Q: What does r²SCAN give for tetragonal Be1 Cd1 Se2 [I-42d] (remark: signs depend on the cell's orientation)?
A: The r63 is -2.46 pm/V and the r41 is -1.69 pm/V.

Task: estimate the r²SCAN result for monoclinic B3 Ba1 Li1 S6 [Cc] (remark: signs depend on the cell's orientation).
Answer: r51 -0.61 pm/V, r13 -0.28 pm/V, r31 -0.24 pm/V and r53 0.13 pm/V

Task: estimate the r²SCAN result for orthorhombic Ca1 N1 Nb1 O2 [Pmc21] (remark: signs depend on the cell's orientation).
Answer: r33 35.3 pm/V, r51 13.6 pm/V, r42 12.5 pm/V, r23 11.2 pm/V and r13 10.7 pm/V

Q: What does r2SCAN and r2SCAN+rVV10 give for orthorhombic Ba1 Bi2 Ca1 Mg1 [Cmc21] (remark: signs depend on the cell's orientation)?
A: The r33 is 4.35 pm/V, the r51 is 0.64 pm/V, the r42 is -0.31 pm/V, the r13 is 0.30 pm/V and the r23 is -0.27 pm/V.

Q: What does r²SCAN give for orthorhombic Ga4 O7 Sr1 [Pmn21] (remark: signs depend on the cell's orientation)?
A: The r13 is 2.07 pm/V, the r33 is 1.65 pm/V, the r51 is 1.47 pm/V, the r23 is 0.93 pm/V and the r42 is 0.23 pm/V.

Q: What does r²SCAN give for MgCdGe2P4 [I-4] (remark: signs depend on the cell's orientation)?
A: The r63 is -3.45 pm/V, the r41 is -3.44 pm/V, the r13 is -0.16 pm/V and the r51 is -0.15 pm/V.

Task: estimate the r²SCAN result for monoclinic Ba1 O9 S3 [P21] (remark: signs depend on the cell's orientation).
Answer: r22 2.72 pm/V, r32 -2.67 pm/V, r43 -1.80 pm/V, r61 1.67 pm/V, r12 0.94 pm/V and r41 -0.79 pm/V

Task: estimate the r²SCAN result for tetragonal As4 Cd1 Si2 Zn1 [I-4] (remark: signs depend on the cell's orientation).
Answer: r63 -3.31 pm/V, r41 -3.11 pm/V, r51 0.11 pm/V and r13 0.10 pm/V

Q: What does r2SCAN and r2SCAN+rVV10 give for tetragonal As1 Ba1 Cu1 S4 [I-4] (remark: signs depend on the cell's orientation)?
A: The r51 is 14.9 pm/V, the r41 is 11.0 pm/V, the r13 is 10.4 pm/V and the r63 is 4.81 pm/V.

Q: What does r2SCAN and r2SCAN+rVV10 give for Cd2TeS [P-4m2] (remark: signs depend on the cell's orientation)?
A: The r51 is -3.58 pm/V and the r13 is -3.32 pm/V.

Task: estimate the r²SCAN result for MgZnSi2P4 [I-4] (remark: signs depend on the cell's orientation).
Answer: r63 -2.46 pm/V, r41 -2.39 pm/V, r13 -0.20 pm/V and r51 -0.14 pm/V

Q: What does r2SCAN and r2SCAN+rVV10 give for Ag2CdSiSe3S [Cm] (remark: signs depend on the cell's orientation)?
A: The r53 is 0.87 pm/V, the r62 is 0.53 pm/V, the r33 is -0.04 pm/V and the r21 is -0.02 pm/V.

Q: What does r²SCAN give for monoclinic As1 Be2 P3 Si2 [C2] (remark: signs depend on the cell's orientation)?
A: The r32 is -0.54 pm/V and the r22 is -0.06 pm/V.

Q: What does r²SCAN give for wurtz-kesterite Ag2ZnSiS4 (remark: signs depend on the cell's orientation)?
A: The r11 is 2.78 pm/V, the r21 is -1.48 pm/V, the r62 is -1.43 pm/V, the r53 is -1.39 pm/V, the r31 is -1.36 pm/V and the r23 is 0.72 pm/V.

Task: estimate the r2SCAN and r2SCAN+rVV10 result for monoclinic Ag1 Ga1 S1 Te1 [Cc] (remark: signs depend on the cell's orientation).
Answer: r42 -4.72 pm/V, r51 4.55 pm/V, r23 -4.43 pm/V, r13 4.11 pm/V, r53 2.56 pm/V and r31 1.85 pm/V

Task: estimate the r²SCAN result for orthorhombic Mg2 O3 Zn1 [Cmc21] (remark: signs depend on the cell's orientation).
Answer: r33 3.18 pm/V, r13 -1.27 pm/V, r23 -1.20 pm/V, r51 -1.01 pm/V and r42 -0.92 pm/V

Q: What does r²SCAN give for monoclinic Ge1 Li2 O4 Zn1 [Pc] (remark: signs depend on the cell's orientation)?
A: The r51 is -0.28 pm/V, the r23 is 0.18 pm/V, the r42 is 0.17 pm/V and the r33 is -0.02 pm/V.

Q: What does r²SCAN give for NdPO4 [P6222] (remark: signs depend on the cell's orientation)?
A: The r41 is 0.06 pm/V.

Task: estimate the r2SCAN and r2SCAN+rVV10 result for tetragonal Cu2 Se4 W1 [P-42m] (remark: signs depend on the cell's orientation).
Answer: r41 -1.51 pm/V and r63 -0.73 pm/V

Task: estimate the r2SCAN and r2SCAN+rVV10 result for C5H11KO8S [P21] (remark: signs depend on the cell's orientation).
Answer: r32 -0.35 pm/V, r12 0.29 pm/V, r63 0.20 pm/V, r41 -0.10 pm/V, r22 -0.10 pm/V and r61 0.09 pm/V

Q: What does r2SCAN and r2SCAN+rVV10 give for LaRhTe [F-43m] (remark: signs depend on the cell's orientation)?
A: The r41 is -1.83 pm/V.

Task: estimate the r2SCAN and r2SCAN+rVV10 result for tetragonal Se2 Si1 [I-42d] (remark: signs depend on the cell's orientation).
Answer: r41 -3.51 pm/V and r63 -3.11 pm/V

Task: estimate the r2SCAN and r2SCAN+rVV10 result for tetragonal Ag4 Se4 Zr1 [I-42m] (remark: signs depend on the cell's orientation).
Answer: r41 -1.11 pm/V and r63 -0.82 pm/V

Q: What does r²SCAN give for triclinic ordered Ge0.3125Si0.6875 [P1] (remark: signs depend on the cell's orientation)?
A: The r32 is 0.01 pm/V, the r62 is 0.01 pm/V, the r43 is 0.01 pm/V, the r21 is 0.01 pm/V, the r23 is -0.01 pm/V and the r63 is 0.00 pm/V.